First-principles data

With HSE06, we obtain for RuCs3F6 (C2/m) a largest unsigned sphere-projected magnetic moment among ruthenium sites of 0.67 μB.
Calculations on SnIrCoZr (F-43m) with r²SCAN yield a D(E_F) of 0.035 per eV per atom.